{"compound": "LuYO3 (lutetium yttrium oxide)", "space_group": "P3m1", "method": "PBEsol", "volume of the conventional unit cell [Å³]": 63.56, "number of formula units Z": 1}